Computed values

Rh₂MgY₆ (Immm, no. 71) by r²SCAN -> net moment 0.00 μB/atom
V₂O₃F (Cmcm, no. 63) by r2SCAN+U -> net moment 0.50 μB/atom